Calculated properties

a-SiO2–Os3Co interface by r2SCAN (remark: a learned potential made the glass) → effective work function of the metal on the dielectric 4.544 eV, electrode work function (WF) after interface cleavage 4.884 eV, unrelaxed W_sep 0.829 J/m^2
tetragonal BaMoS4 (#88) by PBEsol → cell volume per atom 27.3 Å³ per atom
PdF2 (P21/c) by r2SCAN → intralayer electron effective mass 4.8 m_0, electron DOS mass m_de 9.8 m_0, effective density of states in the conduction band at 300 K 7.7e+20 per cm³, E_CB2 − E_CB1 0.04 eV, effective mass of a hole (m*_h) 4.0 m_0, hole eff. mass (in-plane) 3.8 m_0
Ba2PtIn3 (Cm) by r2SCAN → width of the energy range where the principal components of Re ε differ in sign 0.00 eV, average interband ε₂ between 800 and 2500 nm 39
rhombohedral In6NP4As (#146) by GFN1-xTB (tight binding) → compression modulus 60 GPa
trigonal KBiPdCl6 (#149) by HSE06 → theoretical minimum direct energy gap 2.75 eV
monoclinic Na2PuO2Cl4 (#12) by r2SCAN → m*_h,b 1.2 m_0, hole effective mass at 10° from the normal to the bc plane 5.7 m_0, m* of holes at 10° from the c-axis 12 m_0
LaS2 (Pnma) by r²SCAN with spin–orbit coupling (remark: The undoped crystal's own electrons and holes change the coefficient by 10 μV/K or more up to 10¹⁸ per cm³ at 900 K, and the second set's often at heavier doping and lower temperature too. Those values hang on the gap, and on giving electrons and holes the same relaxation time. r2SCAN usually makes a gap too narrow. HSE06 gives these bands a gap of 1.30 eV) → intrinsic electrical conductivity in the a direction divided by the relaxation time at 600 K 0.0014 ×10¹⁸ per Ω m s, intrinsic electrical conductivity in the a direction divided by the relaxation time at 900 K 0.045 ×10¹⁸ per Ω m s, intrinsic b-axis conductivity normalised by the relaxation time τ at 600 K 0.00046 ×10¹⁸ per Ω m s, relaxation-time-normalized electrical conductivity of the undoped crystal parallel to the c axis at 600 K 0.0011 ×10¹⁸ per Ω m s, relaxation-time-normalized electrical conductivity of the undoped crystal parallel to the c axis at 900 K 0.036 ×10¹⁸ per Ω m s
cubic MgPdTe (#216) by r2SCAN → ρ_calc 6.67 g cm⁻³, energy above the lowest-energy combination of other phases 38 meV atom⁻¹, energy of cohesion 3.44 eV/atom, D(E_F) 0.03 per eV per atom
orthorhombic Sr2Pd3Al5 (#72) by r2SCAN → formation energy from the elements -0.66 eV/atom
tetragonal SrIr2SnSb (#129) by r2SCAN → mean atoms-in-molecules (AIM) charge on Sr 1.42 e, mean atoms-in-molecules (AIM) charge on Ir -1.15 e, mean atoms-in-molecules (AIM) charge on Sn 0.54 e, mean atoms-in-molecules (AIM) charge on Sb 0.33 e
triclinic C2ClNO (#2) by HSE06+BSE → binding energy of the lowest zero-momentum exciton 4.127 eV, energy of the lowest optically active exciton 3.390 eV
triclinic C16H18ClN3O2 (#2) by r²SCAN+rVV10 → NN H–Cl separation 2.10 angstrom
monoclinic Ba2GeO2S2 (#11), (010)-oriented surface, 12.2 Å thick layer by r²SCAN+D3(BJ) → theoretical minimum direct band gap 3.572 eV
orthorhombic Ag2HgGeSe2S2 (#42) by r²SCAN+rVV10 → effective electron mass in the b direction 0.061 m_0, m_e* along a 0.066 m_0, conduction-band effective mass along c 0.10 m_0
rhombohedral PtIn2GeO6 (#146), +2.4% strain applied along the [0001] axis by vdW-DF2 → total energy per atom referenced to zero strain 1.674 meV atom⁻¹, tension-positive uniaxial stress 1.865 GPa
Li2Y6N7 (R-3m) by PBEsol → compression modulus 146 GPa
Fe2NiP (I-4) by r2SCAN → theoretical electronic band gap 0.00 eV
orthorhombic Ba2RhPdIn4 (#38) by r2SCAN → unscreened Drude ħω_p 3.73 eV, minimum unscreened plasma energy over polarizations 3.60 eV, lowest bulk plasmon energy 10.72 eV, plasmonic quality factor −ε_1/ε_2 at 633 nm 0.15, solar absorptance α_s (opaque) 43 %, visible light transmittance of a 10 nm film 34 %
monoclinic MnAuTe4 (#12) by r²SCAN with spin–orbit coupling → orbital magnetic moment of manganese with spins along the b axis 0.033 μ_B
rhombohedral BaCeO3 (#167), p-type conduction by r²SCAN with spin–orbit coupling → 900 K Seebeck coefficient when doped to 1e+18 carriers per cubic centimeter 777 μV/K, 900 K Seebeck coefficient when doped to 1e+19 carriers per cubic centimeter 579 μV/K, 900 K Seebeck coefficient when doped to 1e+20 carriers per cubic centimeter 384 μV/K, 900 K Seebeck coefficient when doped to 1e+21 carriers per cubic centimeter 210 μV/K
orthorhombic Sc6IrCo5 (#65) by PBEsol → speed of sound (longitudinal, polycrystalline) 5.558 km/s, polycrystalline shear wave velocity 2.952 km/s, θ_D from the mean sound velocity 399.7 K
tetragonal Ba5AuIn4 (#123) by r2SCAN → ε″ (interband, 3 eV) 4.3, ε″ (interband, 5 eV) 3.7
triclinic C10H12ClN3O (#2) by r²SCAN+rVV10 → hole effective mass at 15° from the b axis 7.3 m_0, hole effective mass at 16° from [1−1−1] 9.7 m_0
monoclinic Ag2Te2Se (#12), (001) biaxial strain, ε_∥ = -4.5%, ε_⊥ = 0 by M11-L → density of states within about 0.2 eV of the Fermi energy 0.515 states/eV per atom
ScAl2SiSe4 (P-3m1), start: r²SCAN by G0W0@r²SCAN → smallest direct quasiparticle gap from G0W0 on top of r2SCAN 2.36 eV, offset of the smallest direct gap above the band gap in G0W0 starting from r2SCAN 0.18 eV
tetragonal NdPt3B (#99), p-type conduction by r²SCAN with spin–orbit coupling (remark: The undoped crystal's own electrons and holes change the coefficient by 10 μV/K or more up to 10²¹ per cm³ at 300 K, up to 10²¹ at 600 K and up to 10²¹ at 900 K, and the second set's often at heavier doping and lower temperature too. Those values, of which some even have their sign reversed, hang on the overlap, and on giving electrons and holes the same relaxation time. r2SCAN can close a real gap. In the DFT code and without spin-orbit coupling, HSE06 gives these bands no gap) → 900 K Seebeck coefficient when doped to 1e+18 carriers per cubic centimeter -4 μV/K, 900 K Seebeck coefficient when doped to 1e+19 carriers per cubic centimeter -4 μV/K, 900 K Seebeck coefficient when doped to 1e+20 carriers per cubic centimeter -3 μV/K, 900 K Seebeck coefficient when doped to 1e+21 carriers per cubic centimeter 3 μV/K
monoclinic PtP2S6 (#5), for T = 300 K by r²SCAN+rVV10 → phonon frequency at 50% of cumulative κ_lat (grain size 100 nm) 57 cm⁻¹, phonon frequency at 90% of cumulative κ_lat (grain size 100 nm) 108 cm⁻¹
monoclinic Na2UTe2O10 (#12) by HSE06 → theoretical electronic band gap 4.00 eV
BaMgVF6 (P-31c), at 300 K by r²SCAN+U → size of cubic forces relative to harmonic forces in per cent for classical thermal motion 22, four-phonon scattering as a percentage of all scattering of heat-carrying phonons 11, percent of lattice heat conduction due to interband phonon tunneling 19
tetragonal Sc2MnGeC (#123) by r2SCAN → worst-axis ρ_0λ 76.3 ×10⁻¹⁶ Ω m²
trigonal BaSnWO6 (#149), lattice fixed to that of BaPtWO6 by LDA → average high-frequency dielectric constant 4.076, long-wavelength refractive index n_∞ averaged over polarisation directions 2.019, linear birefringence (e-ray index minus o-ray index) -0.242